DFT results

Within r2SCAN+SOC, a neutral B interstitial in Zr10Ga6C [P-31m] (34-atom cell) is found to have a density of states within about 0.4 eV of the Fermi level of 0.712 states/eV per atom.